Calculated properties

When Cd3BeSe4 [P-43m, cubic] is calculated with GW (G₀W₀@r²SCAN), the calculated band gap is 2.38 eV.

When Zn2OSe [I-42d, tetragonal] is calculated with HSE06 hybrid DFT, the calculated band gap is 1.76 eV.